DFT results

CeCaTl2S4 (P2/m, #10) | r²SCAN+SOC | valence-band spin splitting Δ_v: 0.00 meV | valence-band spin-splitting coefficient α: 0.00 eV Å | conduction-band spin splitting: 0.00 meV | coefficient α of the linear-in-k spin splitting in the conduction band: 0.00 eV Å
Mg2CoCr3S8 (R-3m) | r²SCAN | net magnetization: 0.00 μB per atom
Ba2Ni4Ga3Sn (P-4m2) | r²SCAN | unscreened Drude plasma energy: 3.88 eV | lowest principal unscreened plasma frequency: 2.24 eV | lowest bulk plasmon energy: 11.76 eV | −Re(ε)/Im(ε) at a wavelength of 633 nm: 0.53 | solar absorptance at zero transmittance: 38 % | visible light transmission (VLT) through a 10 nm film: 35 %
NpBiNa2O6 (P2_1/c, #14) | r²SCAN | hull distance: 59 meV atom⁻¹ | cohesive energy: 4.73 eV per atom | density: 6.93 g cm⁻³ | E_form (SOC): -2.133 eV per atom
PdNi4Co4 (I4/mmm, #139), double counting: fixed, bands: r2scan, kelvin: 300 | r²SCAN+DMFT at 300 K with a fixed double counting | relative DMFT spectral weight of the magnetic ions at the poorer gap edge (taken as 0 for no gap or a gap set by a wide band): 0.00 %
Sn3RuLa(100) surface (I4mm, #107), 4.7 Å thick layer | LDA | calculated band gap: 0.00 eV; vs experimental value: bulk Sn3RuLa (Pr3Rh4Sn13 type, Pm-3n): band gap 0 eV (a metal, no gap)
Cu2TlRb2Cl6 (P-1, #2) | r²SCAN+U+rVV10 | per-atom electron population of the occupied Rb(4p) states: 6.0 | Rb 4p-band center vs. E_F (occupied states): -10.22 eV | per-atom electron population of the occupied Tl(6s) states: 1.6 | Tl 6s-band center vs. E_F (occupied states): -4.33 eV | per-atom electron population of the occupied Tl(6p) states: 1.0 | per-atom electron population of the occupied Cu(3d) states: 9.8
FeRuO4 (I41md), at 600 K | r²SCAN+U | median mean free path (MFP) of heat-conducting phonons: 23 nm | median v_g of heat-carrying phonons: 3.8 km s⁻¹ | median τ of heat-carrying phonons: 5.2 ps
P63/mmc MnSb(10-10) on P63/m Nb3Se4(10-10) | r²SCAN+rVV10 | work of separation W_sep: 1.00 J/m2 | minimum interfacial distance: 2.74 Å | contact potential: 1.08 eV
ordered Hf3In0.25Al0.75 (P4/mmm, #123) | r²SCAN | unscreened Drude plasma energy: 3.24 eV | lowest principal unscreened plasma frequency: 3.12 eV | lowest bulk plasmon energy: 16.80 eV | solar absorptance at zero transmittance: 38 % | visible light transmission (VLT) through a 10 nm film: 18 % | spectral extent of optical hyperbolicity: 0.00 eV
PdSb2F12 (P-1, #2), electron carriers | HSE06+SOC (remark: The electrons are so heavy that they may hop rather than move in bands, which the calculation assumes) | thermoelectric power at room temperature and a carrier density of 1e+18 cm⁻³: -752 uV/K | thermoelectric power at room temperature and a carrier density of 1e+19 cm⁻³: -553 uV/K | thermoelectric power at room temperature and a carrier density of 1e+20 cm⁻³: -354 uV/K | thermoelectric power at room temperature and a carrier density of 1e+21 cm⁻³: -150 uV/K
Pt2Si(112) covered by Au(001) | r²SCAN+rVV10 | work of separation W_sep: 2.56 J/m2 | effective work of adhesion min(W_sep, 2γ_metal): 2.56 J/m2 | contact angle: 33 deg | interfacial separation: 2.20 Å
IrRhPt4Al8 (P2/m) | rev-vdW-DF2 | formation energy: -1.00 eV per atom
IrCa3Ba (Pm-3m, #221) | r²SCAN | B_0: 31 GPa
SnNa5P3 (P2_1/c, #14) | HSE06 | calculated band gap: 1.74 eV
Al0.75Ga0.25P0.6875Sb0.3125/AlP0.8125Sb0.1875 on GaAs(001) | HSE06+SOC | valence band offset of Al0.75Ga0.25P0.6875Sb0.3125 with respect to AlP0.8125Sb0.1875: 0.349 eV | calculated bandgap of Al0.75Ga0.25P0.6875Sb0.3125: 1.488 eV | calculated bandgap of AlP0.8125Sb0.1875: 1.522 eV